## orthorhombic IrSc2Y [Pnma]
r2SCAN results
volume: 23.2 A^3/atom

## trigonal Si3Sn [P3m1], (0001) biaxial strain, ε = -2%
PET-MAD-S 1.6 (machine-learned potential) results
volume: 22.8 A^3/atom

## monoclinic CsF6LuRb2 [P21/c]
r2SCAN results
volume: 21.1 A^3/atom

## tetragonal Cs3P4Rh4 [P4mm]
r2SCAN+rVV10 results
volume: 34.1 A^3/atom

## YPtAs-type AsBaPt
r2SCAN results
volume: 26.0 A^3/atom

## V2IrBe3 [R-3m]
r2SCAN results
volume: 10.9 A^3/atom

## rhombohedral HgS3Se2Zn4 [R3m]
PBEsol results
volume: 21.7 A^3/atom

## MgSc3Hf4N8 [R-3m]
r2SCAN results
volume: 11.4 A^3/atom